Simulation summary

formula, space group, case, functional, γ_surf [J m-2]
orthorhombic Ba2Re2O9, Pnma, (100) slab, DFT-r2SCAN, 0.4